{"compound": "Ca2HfO4", "space_group": "Pbam", "method": "HSEsol", "calculated min. direct gap [eV]": 5.42, "crystallographic density Dx [g/cm^3]": 5.98}